First-principles data

wurtzite AlN, O_N-N_i complex
functional: r²SCAN
binding energy (positive = bound) for O_N¹⁺ + N_i¹⁻ -> (O_N-N_i)⁰: 1.25 eV

YGe (Pnma)
functional: r²SCAN
remark: without LO-TO splitting
highest optical phonon frequency at Γ: 206 1/cm

MgRb2CsI5 (Immm)
functional: PET-OMat-S (machine-learned potential)
formation energy per atom: -1.47 eV/atom

SrAgInSn2 (I-4m2)
functional: r²SCAN
density of states at the Fermi level with spin-orbit coupling: 0.27 per eV per atom

Cu9Mn3La2As7 (P-6)
functional: r²SCAN
stabilisation energy of non-collinear magnetic order with respect to the lowest-energy collinear order: 8.9 meV per magnetic atom
stabilisation energy of non-collinear magnetic order at fixed crystal structure: 9.9 meV per magnetic atom
noncoplanar energy gain ΔE vs. the lowest collinear or coplanar spin arrangement: 0.0 meV per magnetic atom
stabilisation energy of the lowest-energy order found (collinear or non-collinear) with respect to the candidate's own magnetic order: 8.9 meV per magnetic atom
angle between the nearest non-collinear spins: 120 deg
resultant moment per magnetic site with spin orientations relaxed: 0.00 μ_B

PaPb2K3S6 (C2/m)
functional: r2SCAN+rVV10
E_above_hull: 0.0 meV atom⁻¹
energy of cohesion: 4.29 eV/atom
calculated density: 4.81 g/cm³
E_form (SOC): -1.391 eV/atom

AlYAg (P63/mmc)
functional: PBEsol
electronic DOS in a window of about ±0.2 eV centered on the Fermi energy: 0.620 states/eV per atom
Voigt–Reuss–Hill shear modulus: 45.89 GPa
polycrystalline Young's modulus (Hill): 115.5 GPa
C11: 170.4 GPa
C12: 57.47 GPa
C13: 53.39 GPa

IrHg3K2O6 (C2/m)
functional: r²SCAN
magnitude of the spin contribution to the iridium magnetic moment in the presence of SOC: 0.43 μ_B

chalcopyrite ZnSiSb2
functional: r²SCAN
formation energy per atom: -0.02 eV/atom

Ag4BaSi2 (Cmmm)
functional: r²SCAN
color coordinate L*: 77
CIELAB a*: -2
CIE b*: 5
C*: 6

InCuPtRh (F-43m)
functional: r²SCAN
real part of the relative permittivity at 633 nm: -3.5
imaginary part of the dielectric function at 633 nm: 18

RuCo2ScC (P4/mmm)
functional: r²SCAN
remark: metallic, and in good metals electrons carry most of the heat
bulk modulus divided by modulus of rigidity: 1.85
longitudinal speed of sound: 6.74 km/s
transverse wave speed cT: 3.78 km/s
vm: 4.20 km/s
Debye temperature: 549 K
minimum lattice thermal conductivity: 1.5 W m-1 K-1

I in Cu at 900 K
functional: r²SCAN
Gibbs free energy of grain boundary segregation: -1.21 eV
segregation energy at the most favorable site: -1.49 eV
solute relaxation volume: 16.4 Å3

PtYSb (F-43m), Te_Sb, in the growth that favours it most
functional: r2SCAN with HSE06 band edges
remark: further charges may be stable
formation energy in the +1 charge state with the Fermi level at the valence band maximum: 0.31 eV
formation energy in the 0 charge state with the Fermi level at the valence band maximum: 1.10 eV

Pt2RuNb3 (Pmma)
functional: r²SCAN
Nb 4d projected DOS at the Fermi level (states/eV per Nb atom): 0.92
Ru 4d projected DOS at the Fermi level (states/eV per Ru atom): 0.61
Pt 5d projected DOS at the Fermi level (states/eV per Pt atom): 0.27

Mo4Y2O15 (P21/c)
functional: LAK
formation energy per atom: -2.69 eV/atom

Ga2Sc6ON (Fm-3m)
functional: r²SCAN
plasma frequency: 3.14 eV
square root of the mean-square Fermi velocity: 3.35 ×10⁵ m/s
ρ0 × λ: 17.6 ×10⁻¹⁶ Ω m²

La2Ir4AuAs3 (P-4m2)
functional: r²SCAN
position of the reflectivity dip: 670 nm
reflectance at the local minimum of the reflection spectrum: 46 %

Ni2Pt2FeMn (P2)
functional: PBEsol+DMFT
long-time d-shell moment in the paramagnet (maximum over sites): 3.438 μ_B
maximum instantaneous local moment of a d shell: 3.629 μ_B

(0001) Ni2Ge surface (P63/mmc), Ni termination above NiGe
functional: r²SCAN
workfunction: 4.68 eV

SnBa3P3 (P21/c), H_i
functional: r2SCAN+rVV10 with HSE06 band edges
(1+/1-) thermodynamic transition level above the valence band edge: 0.61 eV
(1+/1-) thermodynamic transition level below the conduction band edge: 0.77 eV

Sn2CdMgAs4 (I-4)
functional: r2SCAN+rVV10
average self-force constant of Mg: 95 N/m
average self-force constant of Cd: 88 N/m
average self-force constant of Sn: 166 N/m
average self-force constant of As: 143 N/m

MnMo2B2 (Immm)
functional: r2SCAN + SOC
magnetocrystalline anisotropy constant: 0.13 MJ/m³
anisotropy energy E_ani: 0.044 meV per magnetic atom
magnetic hardness parameter κ: 0.83
upper bound on (BH)_max: 48 kJ/m³
spin magnetization μ₀M: 0.49 T

NH4FeS2O8 (R3)
functional: r2SCAN+U+rVV10
EFG Vzz (N): 0.69 ×10²¹ V/m²
ηQ(N): 0.00
size of the N NMR quadrupolar coupling CQ: 0.343 MHz
frequency of the uppermost N NQR line: 0.257 MHz
EFG Vzz (Fe): -0.43 ×10²¹ V/m²
ηQ(Fe): 0.15

MgInGa6 (P4/mmm)
functional: r²SCAN
D(EF): 0.36 per eV per atom

melt-quenched amorphous Co71Ta18Si11 (at.%)
functional: r²SCAN
remark: a learned potential made the glass
mass density (ρ): 10.6 g/cm³

In4Ni4Co4ZrHf3 (P-43m)
functional: LDA
remark: doubtful
excess enthalpy over a mechanical mixture of F-43m HfCoNiIn and F-43m ZrCoNiIn: 0.103 meV atom⁻¹

CuCeSb2 (P4/nmm)
functional: r²SCAN
EFG Vzz (Cu): -0.28 ×10²¹ V/m²
ηQ(Cu): 0.12
size of the Cu NMR quadrupolar coupling CQ: 1.48 MHz
frequency of the uppermost Cu NQR line: 0.741 MHz

Ru2B3 (P63/mmc)
functional: r²SCAN
average linear thermal expansion coefficient at 300 K: 4.9 10⁻⁶/K
mean CLTE, 300 K to 1000 K: 6.5 10⁻⁶/K
direction-averaged linear thermal expansivity at 300 K from a full quasi-harmonic calculation: 5.0 10⁻⁶/K
Grüneisen parameter γ at 300 K: 1.47
rate of pressure rise with temperature at constant volume at 300 K: 4.4 MPa/K
volumetric expansion from zero-point vibrations relative to the static lattice: 0.72 % of volume

TiSrSi3O9 (P-6c2)
functional: r²SCAN
modulus of rigidity: 60.8 GPa
E: 156 GPa
Poisson's ratio ν: 0.29
calculated density: 3.35 g/cm³
incompressibility K: 120 GPa
universal anisotropy index A^U: 0.06

Tl2Rb4S5 (P-1)
functional: r2SCAN+rVV10
Rb 4p orbital occupancy per atom: 6.0
DOS-weighted average of E − E_VBM over occupied Rb 4p states: -10.32 eV
Tl 6s orbital occupancy per atom: 1.2
DOS-weighted average of E − E_VBM over occupied Tl 6s states: -6.18 eV
Tl 6p orbital occupancy per atom: 1.6
S 3p orbital occupancy per atom: 4.9

LuHI2 (P63/mmc)
functional: r2SCAN+rVV10 shifted to the HSE06 gap
absorption threshold for vertical transitions at α = 1 μm⁻¹: 4.19 eV
calculated absorption edge offset above Eg: 0.52 eV
absorption threshold for vertical transitions at α = 10 μm⁻¹: 4.26 eV
linear absorption coefficient (direct transitions, 589 nm): 0.00 per μm
theoretical maximum power conversion efficiency of a 0.5 μm thick solar cell from direct absorption: 0.0 %